Computed values

DFT-r2SCAN predicts that an AlB2-type zirconium boride(0001) slab has an E_vac − EF of 3.7 eV. In experiments on the (0001) surface of ZrB2 (P6/mmm), the work function is 4.58 eV (single crystal, (0001) face).